Simulation summary

Gd (space group Cmme)
functional: DFT-r2SCAN
D(EF): 0.69 per eV per atom

Fe2CoPt2 (space group C2/m)
functional: DFT-r2SCAN
D(EF): 0.55 per eV per atom

vanadium nickel arsenide VNiAs (space group P-62m)
functional: DFT-r2SCAN
D(EF): 0.80 per eV per atom

cobalt platinum selenide CoPtSe4 (space group C2/m)
functional: r2SCAN+rVV10
D(EF): 0.24 per eV per atom

V-Ni-Pd compound VNi6Pd (space group P4/mmm)
functional: DFT-r2SCAN
D(EF): 1.17 per eV per atom

Ti-Ga-Al compound Ti4Ga5Al (space group P4/m)
functional: DFT-r2SCAN
D(EF): 0.52 per eV per atom

hafnium titanium gallium nitride Hf2Ti4Ga3N3 (space group C2/c)
functional: DFT-r2SCAN
D(EF): 0.37 per eV per atom

lanthanum nickel palladium silicide LaNiPdSi2 (space group I-4m2)
functional: DFT-r2SCAN
D(EF): 0.61 per eV per atom

Ti-Mo-In compound Ti5MoIn2 (space group I4/mmm)
functional: DFT-r2SCAN
D(EF): 0.59 per eV per atom

Hf-Fe-Al compound HfFeAl2 (space group Pnma)
functional: DFT-r2SCAN
D(EF): 0.42 per eV per atom

silver palladium telluride AgPdTe (space group F-43m)
functional: DFT-r2SCAN
D(EF): 0.47 per eV per atom

strontium aluminum silicide Sr3AlSi3 (space group C2/m)
functional: DFT-r2SCAN
D(EF): 0.24 per eV per atom

lanthanum ruthenium germanide La3Ru2Ge7 (space group Cmmm)
functional: DFT-r2SCAN
D(EF): 0.41 per eV per atom

niobium vanadium silicide Nb4V2Si5 (space group Ibam)
functional: DFT-r2SCAN
D(EF): 0.56 per eV per atom

barium lanthanum yttrium selenide Ba3La3YSe8 (space group R-3m)
functional: r2SCAN+rVV10
D(EF): 0.33 per eV per atom

Rh-Ir-Pt compound RhIr2Pt (space group R3m)
functional: DFT-r2SCAN
D(EF): 1.15 per eV per atom

La-Mg-Ga compound LaMgGa3 (space group Cmcm)
functional: DFT-r2SCAN
D(EF): 0.45 per eV per atom

Mg-Rh-In compound MgRh3In3 (space group R-3m)
functional: DFT-r2SCAN
D(EF): 0.40 per eV per atom

Sc-Ni-Pd compound Sc2NiPd (space group P4/mmm)
functional: DFT-r2SCAN
D(EF): 0.61 per eV per atom

Ag-In-Ga compound Ag15In4Ga (space group P4/mmm)
functional: DFT-r2SCAN
D(EF): 0.27 per eV per atom

CrFe2Ni (space group I4/mmm)
functional: DFT-r2SCAN
D(EF): 0.54 per eV per atom

LaYNi2B2N2 (space group P4mm)
functional: DFT-r2SCAN
D(EF): 0.41 per eV per atom

Sc-Co-Ni-Sn compound Sc3Co2NiSn3 (space group P-62m)
functional: DFT-r2SCAN
D(EF): 0.46 per eV per atom

La-Pt-Au compound La8PtAu2 (space group C2/m)
functional: DFT-r2SCAN
D(EF): 0.82 per eV per atom